Computed values

CaAl2Te4 (I422), +2% biaxial strain in the (110) plane by CAM-B3LYP → calculated smallest direct gap 4.849 eV